Simulation summary

LDA predicts that the (001) facet of cubic TiCaF6 (Fm-3m, #225) (film thickness 12.3 Å) has an E_vac − E_VBM of 9.5 eV.
r²SCAN+rVV10 gives monoclinic InMg2AgSe4 (Cm, #8) an In rms displacement from equilibrium along a, ⟨u_a²⟩^(1/2), at 298 K of 0.133 Å, a root-mean-square displacement of indium atoms along b at 298 K of 0.132 Å, a 298 K rms displacement ⟨u_c²⟩^(1/2) of indium atoms of 0.151 Å, a Se rms displacement from equilibrium along a, ⟨u_a²⟩^(1/2), at 298 K of 0.141 Å, a root-mean-square displacement of selenium atoms along b at 298 K of 0.146 Å and a 298 K rms displacement ⟨u_c²⟩^(1/2) of selenium atoms of 0.142 Å.
r²SCAN gives Au6GeBi2 (P-3m1) an average volume per atom of 21 Å³/atom.
r²SCAN predicts that Sr2Au12Zn5 (R-3m) has a heat of formation of -0.4 eV per atom.
r²SCAN shifted to the HSE06 gap gives triclinic AcNpO6H2 (P-1, #2) a principal index of refraction at λ = 589 nm with vibration direction 55° from c of 1.83, a n(589 nm) at 27° from the a axis of 2.06 and a refractive index at 589 nm in another direction 55° from the c axis of 2.10.
r²SCAN gives monoclinic Al2GaBiO6 (C2/c, #15) a Bi-site Vzz of 30.0 ×10²¹ V/m², a Bi quadrupolar asymmetry parameter ηQ of 0.01, a Bi quadrupolar coupling constant CQ (absolute value) of 306 MHz, a highest-frequency Bi NQR line of 51.0 MHz, a Ga-site Vzz of -10.9 ×10²¹ V/m² and a Ga quadrupolar asymmetry parameter ηQ of 0.64.
r²SCAN, from the optical spectrum gives hexagonal TaSnSe2 (P63/mmc, #194) a conduction-electron plasma energy of 4.15 eV.
r²SCAN predicts that the (001) facet of monoclinic Si2Te3 (C2, #5) has an E_vac − E_VBM of 5.3 eV.